[DFT (r2SCAN)] Li-Ac-Mg-Pt compound LiAcMgPt2 (I-4m2, #119): reflectance (450 nm) = 43 %, reflectance (550 nm) = 49 %, reflectance (633 nm) = 51 %, reflectance (650 nm) = 52 %
[DFT (r2SCAN)] Zr2PdPt (Pmn21): reflectance (450 nm) = 43 %, reflectance (550 nm) = 50 %, reflectance (633 nm) = 54 %, reflectance (650 nm) = 54 %
[r²SCAN+rVV10] Ba2AgS2I2 (I4/mmm): reflectance (450 nm) = 10 %, reflectance (550 nm) = 11 %, reflectance (633 nm) = 21 %, reflectance (650 nm) = 23 %
[DFT (r2SCAN)] yttrium gallium silicide (YGaSi) (I41md, #109): reflectance (450 nm) = 45 %, reflectance (550 nm) = 54 %, reflectance (633 nm) = 56 %, reflectance (650 nm) = 56 %